formula  symmetry  functional  result
SrZnSb2  No. 129  r2SCAN+rVV10  Zn NQCC (absolute value) 3.97 MHz; highest NQR transition frequency for Zn 1.19 MHz
Nb2MoRh  No. 123  r2SCAN  Mo NQCC (absolute value) 3.90 MHz; highest NQR transition frequency for Mo 1.17 MHz; electric field gradient Vzz at Rh 7.66 ×10²¹ V/m²; asymmetry parameter η of the Rh EFG tensor 0.00
Sc2TiIr5B2  No. 127  r2SCAN  Ti NQCC (absolute value) 5.25 MHz; highest NQR transition frequency for Ti 1.13 MHz
SrMgB12  P4/mmm  r2SCAN  Mg NQCC (absolute value) 0.207 MHz; highest NQR transition frequency for Mg 0.062 MHz